Computed values

compound; symmetry; case; functional; remark; result
Ba3LiN; P6_3/mmc, no. 194; (11-20) surface plane, outermost layer Ba, subsurface LiBaN; r²SCAN+rVV10; -; directionally averaged tensile surface stress 0.1 N/m
AgCl5CsY; C2/c, no. 15; -; r²SCAN+rVV10; -; "energy above hull (E_hull) 59 meV atom⁻¹; cohesive energy (E_coh) 3.96 eV per atom; crystallographic density Dx 3.38 g/cc"
F-43m ZnSe(110) on Fd-3m Gd2Ti2O7(110); -; -; r²SCAN+rVV10 with HSE06 band edges; 4f levels left out; "barrier height for holes going from ZnSe to Gd2Ti2O7 2.06 eV; barrier height for electrons going from Gd2Ti2O7 to ZnSe -0.0934 eV"
ordered ZnTe0.75Se0.25; P-43m, no. 215; at 600 K; r²SCAN+rVV10; -; "lattice heat conductivity 5.8 W m⁻¹ K⁻¹; lattice thermal conductivity κ_pure of isotopically pure material 5.9 W m⁻¹ K⁻¹; lattice thermal conductivity at a crystallite size of 100 nm 3.2 W m⁻¹ K⁻¹; thermal diffusivity α (lattice only) 3.8 mm²/s; volumetric specific heat at constant volume 1.54 MJ/(m³ K); heat-capacity-weighted anharmonic linewidth-to-frequency ratio in percent 2.8"
Ge3IrLa3; C2/m, no. 12; -; DFT-r2SCAN; -; crystallographic density Dx 7.92 g/cc
Ga8Pt6Si; R-3, no. 148; neutral gallium-site vacancy (V_Ga) (11-fold site), 30-atom cell; DFT-r2SCAN; -; "average outward displacement of the defect's nearest neighbors -0.078 Å; maximum host-atom displacement Δr_max 0.275 Å"
AuSr2; I4/mmm, no. 139; -; DFT (LDA); doubtful; DOS within ~0.2 eV of EF 0.805 states/eV per atom
CuF12K4Zn3; I4/mmm, no. 139; -; r²SCAN+U; -; "principal EFG component Vzz at the K site 0.194 ×10²¹ V/m²; asymmetry parameter of the electric field gradient at K 0.78; size of the K NMR quadrupolar coupling CQ 0.283 MHz; max. NQR freq. (K) 0.156 MHz; principal EFG component Vzz at the Cu site 30.3 ×10²¹ V/m²; asymmetry parameter of the electric field gradient at Cu 0.00"
PtRhZr; P6_3/mmc, no. 194; -; DFT-PBEsol; -; "lowest ω_opt(Γ) (< 0 if imaginary) 59.25 1/cm; phonon-limited basal-plane resistivity at 300 K 40.83 micro-ohm cm; phonon-induced electrical resistivity in the c direction at 300 K 35.77 micro-ohm cm; electron-phonon coupling strength λ 0.493; electronic mean free path at T = 300 K 4.742 nm"
Ta3Te4; P6_3/m, no. 176; (11-20) surface plane; r²SCAN+rVV10; -; surface energy per unit area 0.8 J m⁻²
AgBr3Rb4; Cmmm, no. 65; -; DFT-HSE06; -; theoretical band-gap energy 2.5 eV
Fe4PtW; F-43m, no. 216; -; r²SCAN+SOC; -; "W orbital moment for magnetization along the a axis -0.042 μ_B; Fe orbital moment for magnetization along the a axis 0.066 μ_B; Pt orbital moment for magnetization along the a axis 0.036 μ_B"
O5Sr3Zr; Pnma, no. 62; -; DFT-r2SCAN; -; "crystallographic density Dx 4.97 g/cc; energy relative to the most stable decomposition products 75 meV atom⁻¹; cohesive energy (E_coh) 6.05 eV per atom"
Ca2PdGa3; Cm; -; DFT-r2SCAN; metallic, and in good metals electrons carry most of the heat; "K/G 1.84; longitudinal acoustic velocity 4.55 km/s; transverse speed of sound 2.55 km/s; vm 2.84 km/s; Debye temperature θD 308 K; glass limit of κ_lat 0.71 W m⁻¹ K⁻¹"
IrLiO8S2; C2/m, no. 12; -; DFT-r2SCAN; -; "energy above hull (E_hull) 6 meV atom⁻¹; cohesive energy (E_coh) 4.49 eV per atom; crystallographic density Dx 4.86 g/cc; formation enthalpy with spin-orbit coupling -1.391 eV per atom"
AlTaZn2; P4/mmm, no. 123; -; DFT-HSE06; -; lowest ω_opt(Γ) (< 0 if imaginary) 151.3 1/cm
Pt2AuGe4; R-3m; -; DFT-r2SCAN; -; theoretical E_gap with SO coupling 0.00 eV
Cd7MgSSe7; P3m1, no. 156; -; PET-OMAD-S (machine-learned potential); -; "lowest ω_opt(Γ) (< 0 if imaginary) 16.36 1/cm; mean κ_lat (T = 300 K) 4.607 W m⁻¹ K⁻¹; lattice thermal conductivity κ⊥ (normal to c) at 300 K 5.028 W m⁻¹ K⁻¹; phonon thermal conductivity along the c-axis at 300 K 3.765 W m⁻¹ K⁻¹; isotopically pure lattice thermal conductivity κ_pure at 300 K, averaged over x, y and z 4.695 W m⁻¹ K⁻¹"
AlMoNi2; P4/mmm, no. 123; -; SCAN+rVV10; -; enthalpy of formation -0.3 eV per atom
IrO6Y3; R-3, no. 148; at 300 K; DFT-r2SCAN; -; "κL along a in a single 100 nm grain 5.4 W m⁻¹ K⁻¹; lattice thermal conductivity along the b axis within a single 100 nm grain 5.4 W m⁻¹ K⁻¹; κL ∥ c (within one 100 nm grain) 4.0 W m⁻¹ K⁻¹"
CsOH·3H2O; P2_1/c, no. 14; substitutional strontium impurity at the cesium site (Sr_Cs), in the growth that favours it most; r²SCAN+rVV10 with HSE06 band edges; -; "E_form at the VBM (q = +1) -2.05 eV; E_form at the VBM (q = 0) 4.08 eV"
Pb7SnTe8; Fm-3m, no. 225; -; r²SCAN+rVV10; without LO-TO splitting; top zone-centre optical mode 111 1/cm
NH4Sb(PO4)F·H2O; P-1, no. 2; -; r²SCAN+rVV10; -; "size of the Sb NMR quadrupolar coupling CQ 381 MHz; max. NQR freq. (Sb) 114 MHz; principal EFG component Vzz at the P site 0.62 ×10²¹ V/m²; asymmetry parameter of the electric field gradient at P 0.17; principal EFG component Vzz at the F site 12.6 ×10²¹ V/m²; asymmetry parameter of the electric field gradient at F 0.09"
HgInNa; P-6m2, no. 187; -; DFT-r2SCAN; -; "width of the hyperbolic frequency range 0.43 eV; avg. Im ε_inter for λ from 800 to 2500 nm 12"